First-principles data

| formula | space group | theory | result |
|---|---|---|---|
| CsK2P | Fm-3m | BEEF-vdW | unit-cell volume (16 atoms) 580.5 Å³ |
| Ruddlesden-Popper Sr2TiO4 | I4/mmm | PET-OMAD-S (machine-learned potential) | unit-cell volume (14 atoms) 187.1 Å³; volume per atom 13.37 Å³ |
| Pt5Sn | C2/m | DFT (PBEsol) | unit-cell volume (12 atoms) 188.8 Å³; volume per atom 15.73 Å³ |
| As<sub>7</sub>Li<sub>8</sub>O<sub>40</sub>V<sub>9</sub> | Pm, #6 | r2SCAN+U | unit-cell volume 773.1 Å³; number of formula units Z 1 |
| Ta4SiC5 | R3m | r2SCAN+rVV10 | unit-cell volume (hexagonal axes) 382.3 Å³; number of formula units Z 3 |
| Sr2TiCrO6 | P4/mmm | DFT (PBE) | unit-cell volume (Z = 1) 118.2 Å³ |
| K<sub>7</sub>O<sub>24</sub>S<sub>6</sub>Ta | R-3, #148 | r2SCAN meta-GGA | unit-cell volume (hexagonal axes, Z = 3) 1862 Å³ |
| N | C2221 | optB88-vdW | unit-cell volume (8 atoms) 155.4 Å³ |